Within r2SCAN, Y4SbTe3 (R-3m, No. 166) is found to have a V/N of 29.5 Å³ per atom.